First-principles data

Se3S (#5) (ordered C2 structure with 0% unlike-atom pairs) was studied in rev-vdW-DF2, where its energy relative to the P1 order equals -10.83 meV/atom.